1. triclinic BrMoTe<sub>4</sub> (P-1, no. 2): r²SCAN+rVV10 and r²SCAN electron Frohlich coupling 0.860, electron polaron binding 11 meV, electron polaron mass 0.53 m_e, mean longitudinal polar phonon 13 meV
2. monoclinic NbO<sub>6</sub>OsRb (Cm, no. 8): HSE06 theoretical band gap 1.26 eV
3. tetragonal CoLa<sub>2</sub>MgSb (P4/mmm, no. 123): r²SCAN+rVV10 quadrupole coupling size (Mg) 24.5 MHz, highest NQR line (Mg) 7.34 MHz, field gradient Vzz (Co) -16.3 ×10²¹ V/m², field gradient's asymmetry (Co) 0.00, quadrupole coupling size (Co) 166 MHz, highest NQR line (Co) 35.5 MHz
4. orthorhombic In<sub>3</sub>SrZn (Cmcm, no. 63): r²SCAN interband ε2 (3 eV) 16, interband ε2 (5 eV) 3.7
5. orthorhombic Al<sub>3</sub>BC (Ibca, no. 73): r²SCAN bulk modulus 147 GPa
6. orthorhombic P<sub>3</sub>SSc<sub>4</sub> (Cmmm, no. 65): r²SCAN elastic constant (C11) 196 GPa, elastic constant (C12) 38.1 GPa, elastic constant (C13) 75.0 GPa, elastic constant (C22) 237 GPa, elastic constant (C23) 38.8 GPa, elastic constant (C33) 197 GPa
7. trigonal C<sub>3</sub>N<sub>3</sub>Ti<sub>5</sub>V (P3m1, no. 156): r²SCAN density 5.302 g/cm³, mean distance to the nearest neighbour 2.118 Å, lattice constant a 3.005 Å, lattice constant c 14.75 Å, mean distance from the V site to its 6 nearest neighbours 2.096 Å
8. orthorhombic B<sub>2</sub>BaO<sub>6</sub>Zn<sub>2</sub> (P2<sub>1</sub>2<sub>1</sub>2<sub>1</sub>, no. 19), at T = 300 K: r²SCAN frequency below which heat is carried in 100 nm grains (50%) 43 cm-1, frequency below which heat is carried in 100 nm grains (90%) 138 cm-1
9. triclinic Te<sub>10</sub>V<sub>7</sub> (P-1, no. 2): r²SCAN+rVV10 theoretical band gap 0.00 eV
10. orthorhombic Al<sub>4</sub>O<sub>7</sub>Sr (Pmn2<sub>1</sub>, no. 31), n-type carriers: r²SCAN with spin–orbit coupling Seebeck coefficient at 900 K (doping 1e+18 per cm³) -529 μV/K, Seebeck coefficient at 900 K (doping 1e+19 per cm³) -333 μV/K, Seebeck coefficient at 900 K (doping 1e+20 per cm³) -152 μV/K
11. tetragonal ordered LaMg<sub>0.5</sub>Zn<sub>0.5</sub> (P4/mmm, no. 123): r²SCAN wavelength (dip in reflectance) 520 nm, reflectance (dip in reflectance) 58 %
12. tetragonal Br<sub>5</sub>K<sub>3</sub>Mn (I4/mcm, no. 140): r²SCAN+U+rVV10 hole mass (in the ab plane) 3.6 m_e, hole mass (along c) 5.1 m_e
13. orthorhombic ordered InP<sub>0.8</sub>Sb<sub>0.2</sub> (Imm2, no. 44), (100)-plane biaxial strain: -1.2%: PBEsol volume 26.6 Å³/atom
14. orthorhombic AgLa<sub>3</sub>Sn<sub>2</sub> (Pnma, no. 62): r²SCAN theoretical band gap with spin-orbit coupling 0.00 eV
15. trigonal Ag<sub>2</sub>Cl<sub>6</sub>Hf (P-31m, no. 162), 2D form, 3L: rVV10 cleavage energy 0.25 J/m2
16. P31c Ge<sub>3</sub>N<sub>4</sub> (10-10) on top of I-42d CuInS<sub>2</sub> (101): r²SCAN+rVV10 with HSE06 band edges valence offset (film less substrate) -2.01 eV, conduction offset (film less substrate) 0.63 eV